Compound & Space group & Method & Remark & Result \\
\hline
Tl2S3 & Cc & r2SCAN & - & elastic shear modulus 9 GPa; elastic modulus (E) 24 GPa \\
P63/mmc Os(0001) on Pmn21 Cu2MgSiS4(010) & - & r²SCAN+rVV10 with HSE06 band edges & this method failed a lab check: a barrier's change between two metals on one substrate & electron injection barrier 1.55 eV; hole injection barrier 1.56 eV \\
CaGd2Mg2Si3O12 & I41/acd & PBEsol, at the ground state's structure & - & estimated depth of the Ce³⁺ 5d level below the conduction band edge 0.55 eV \\
CuF$_{3}$ & P6$_{3}$22 & r2SCAN & - & CBM effective mass 4.00 m_0 \\